Computed values

Compound  Space group  Theory  Result
PbHgSe2  P3m1  GGA-PBEsol  unit-cell volume (Z = 2) 264.2 Å³
Ba5Ta3NbO15  P3m1, No. 156  MACE-MPA-0 (machine-learned potential)  unit-cell volume 359.7 Å³; number of formula units Z 1
InBN2  P3m1  GGA-PBE  unit cell volume 42.95 Å³; number of formula units Z 1
UGeTe  I4/mmm  GGA-PBEsol  unit cell volume 278.5 Å³; number of formula units Z 4
Y3AsS2  Immm, No. 71  r²SCAN  unit cell volume 267.9 Å³; number of formula units Z 2
Tl8Ge5O14  R-3c  HSE  volume of the conventional unit cell (hexagonal axes, 162 atoms) 3313 Å³
Mg2Hf2Ti  I4/mmm, No. 139  r²SCAN  unit cell volume 212.3 Å³; number of atoms in the cell 10
YPt2Sb  P63/mmc  PET-OMat-S (machine-learned potential)  unit cell volume 165.0 Å³; number of atoms in the cell 8
CdMoN2  P63/mmc  GGA-PBEsol  unit cell volume (Z = 2) 89.13 Å³; volume per atom 11.14 Å³
CoPt  Amm2, No. 38  PET-OMat-S (machine-learned potential)  unit cell volume (Z = 6) 162.3 Å³
W2NbCN2  P3m1, No. 156  optB86b-vdW  unit cell volume (Z = 1) 63.33 Å³
Rb2TlInTe2  Pm, No. 6  GAM  unit cell volume (Z = 2) 568.2 Å³; volume per atom 47.35 Å³
MgZn2O3  Immm, No. 71  r²SCAN  unit-cell volume (12 atoms) 115.0 Å³
YPtSb  F-43m  GGA-PBE  cell volume V 289.5 Å³; number of formula units Z 4
Co3Fe2TiO8  R-3m, No. 166  r2SCAN+U  volume of the unit cell (hexagonal axes) 446.9 Å³; number of formula units Z 3; volume per atom 10.64 Å³
In4Se3S  P3m1, No. 156  PET-OMAD-S+D3(BJ) (machine-learned potential)  conventional cell volume 214.1 Å³; number of formula units Z 1
Cd3S2Se  Cmc21  r2SCAN-L  cell volume V 641.4 Å³; number of atoms in the cell 24
KAlSb4  Pnma, No. 62  r2SCAN+rVV10  unit-cell volume (24 atoms) 787.7 Å³
Ca2AlTaO6  Fm-3m  HSE  volume of the unit cell (40 atoms) 451.3 Å³; volume per atom 11.28 Å³
Ta4Cr2Al3C3  C2/c, No. 15  r²SCAN  cell volume (48 atoms) 648.0 Å³
La2PbZrO6  R-3, No. 148  GGA-PBEsol  unit-cell volume (hexagonal axes) 483.6 Å³; number of formula units Z 3; volume per atom 16.12 Å³
LaMg4Pd  Pmma, No. 51  r²SCAN  unit cell volume (12 atoms) 284.0 Å³
Y2AgZn2  C2/m  r²SCAN  cell volume 439.4 Å³; number of formula units Z 4; volume per atom 21.97 Å³
spinel MgSc2Se4  Fd-3m  GGA-PBE  cell volume 1414 Å³; number of atoms in the cell 56; volume per atom 25.25 Å³